First-principles data

Formula  Space group  System  Method  Remark  Result
Cr2CoP3  Pm  -  r²SCAN  -  average volume per atom 12.4 Å³/atom
AgCoO2  No. 194  interstitial Ag, in the growth regime where the defect forms most readily  r²SCAN with HSE06 band edges  further charges may be stable  energy of formation for net charge +1 with the electron chemical potential at the VBM 4.16 eV
Rb3Mn2Br7  No. 139  -  r²SCAN+U+rVV10  -  antiferromagnetic-to-paramagnetic transition temperature 50 K; mean-field ordering temperature 102 K; Weiss constant θ -139 K; spin-wave bandwidth 10 meV; highest magnon speed 5.6 km/s
Li3MnPtO6  No. 5  -  r²SCAN  -  formation energy from the elements -1.65 eV/atom
BiCrO4  No. 65  -  r²SCAN+U  -  Cr quadrupolar coupling constant C_Q (absolute value) 10.8 MHz; highest nuclear quadrupole resonance frequency of chromium 5.59 MHz
zinc-blende BeTe(110) covered by rhombohedral Zr3O(11-23)  -  -  r²SCAN+rVV10  -  d_min (film–substrate) 2.56 angstrom; interfacial dipole -0.31 eV
Cu2Cr3TaS8 (0001) surface  No. 166  terminated by half a layer of S over Cu and, on the other side, terminated by half a layer of S over S  r²SCAN  -  γ_avg 1.09 J/m²; mean direction-averaged surface stress (tensile positive) -0.1 N/m
a-SiO (atomic ratio Si:O = 33.3:66.7)  -  Ag interstitial defect  HSE  this method failed its lab check; a learned potential made the glass; HSE06 spreads holes too much in silica  std. dev. of the +1/0 charge transition level (above VBM, over sites) 0.22 eV; std. dev. of the 0/-1 charge transition level (above VBM, over sites) 0.27 eV
La3ZnAlS7  No. 173  -  r²SCAN with HSE06 band edges  -  Fermi-level limit for hole doping measured upward from the top of the valence band 0.52 eV; depth of the n-type pinning level below E_C 0.91 eV
RbLiHgF6  No. 149  -  PET-MAD-S 1.6 (machine-learned potential)  -  average volume per atom 17.4 Å³/atom
Hf2MoAl3  R-3m  -  r²SCAN  -  net magnetic moment μ 0.00 μB/atom
KSrF4  No. 141  -  r²SCAN  -  K 3p electron count per atom (filled states) 6.0; occupied K 3p band center relative to the Fermi level -9.47 eV; F 2p electron count per atom (filled states) 5.6; occupied F 2p band center relative to the Fermi level -1.57 eV
LuPd  No. 63  in the YPd lattice  GGA-PBEsol  -  softest optical mode frequency at q = 0 (negative if unstable) 81.97 cm-1
La3NiAl2O9  P321  -  r²SCAN+U  -  C11 317 GPa; C13 113 GPa; C33 361 GPa; C44 111 GPa
K3LaSb2Te6  C2/m  -  r²SCAN+rVV10  -  Sb quadrupolar coupling constant C_Q (absolute value) 21.9 MHz; highest nuclear quadrupole resonance frequency of antimony 6.55 MHz
Rb2Na2CdP2  No. 166  -  r²SCAN+rVV10  -  Rb 4p electron count per atom (filled states) 6.0; normalized first moment of the occupied Rb 4p projected density of states about the VBM -11.61 eV; Cd 4d electron count per atom (filled states) 9.9; normalized first moment of the occupied Cd 4d projected density of states about the VBM -8.39 eV; P 3p electron count per atom (filled states) 4.7; normalized first moment of the occupied P 3p projected density of states about the VBM -0.91 eV
tetragonal MnFeAs  P4/nmm  -  r²SCAN  -  crystallographic density D_x 7.03 g/cm3; formation energy ΔE_cp relative to the most competing phases 4 meV per atom; E_coh 3.88 eV/atom; DOS at the Fermi level 0.34 per eV per atom
rhombohedral ZnSnF6(01-12) deposited on orthorhombic Ta3N5(110)  -  -  r²SCAN+rVV10 with HSE06 band edges  -  valence band step from Ta3N5 to ZnSnF6 -4.26 eV; conduction band step from Ta3N5 to ZnSnF6 -0.171 eV
Sn3O5Te  No. 4  -  r²SCAN+rVV10  -  crystallographic density D_x 6.43 g/cm3; formation energy ΔE_cp relative to the most competing phases 42 meV per atom; E_coh 4.63 eV/atom; DOS at the Fermi level 0.08 per eV per atom
K2SnTa6Br18  No. 148  119Sn Mössbauer parameters  r²SCAN+rVV10  -  Sn isomer shift relative to CaSnO3 or SnO2 4.20 mm/s; quadrupolar splitting for Sn -0.02 mm/s; EFG tensor eigenvalue V_zz for Sn 0.21 ×10²¹ V/m²; EFG asymmetry (Sn) 0.00
Ba2Au4InSi3  No. 115  -  GGA-PBEsol  -  average volume per atom 21.8 Å³/atom
amorphous zinc gallium silicon oxide (Ga/(Zn+Ga+Si) = 0.32, Si/(Zn+Ga+Si) = 0.1)  -  -  r²SCAN+rVV10  a learned potential made the glass  dens. 5.006 g/cm3; E 92.828 GPa; average number of nearest neighbors per cation 4.294; average bond distance 1.919 angstrom; formation energy per atom -1.898 eV/atom
epsilon-W2C (0001) surface  -  terminated by half a layer of C over 3 W  r²SCAN  -  E_surf 3.05 J/m²
TlIrBr6  No. 12  -  r²SCAN+rVV10  -  formation energy relative to the convex hull 53 meV per atom; E_coh 2.78 eV/atom; crystallographic density D_x 5.48 g/cm3; formation enthalpy with spin-orbit coupling -0.420 eV/atom